We ran r²SCAN on La2CuGa in P4/mmm and found that its minimum lanthanum–copper bond distance d_min is 3.19 Å and its minimum lanthanum–gallium bond distance d_min is 3.24 Å.
When amorphous Ta0.5Y0.5O1.22N0.52 on GaN is calculated with dielectric-dependent PBE0 (remark: a learned potential made the glass), the computed insulator band gap is 4.157 eV.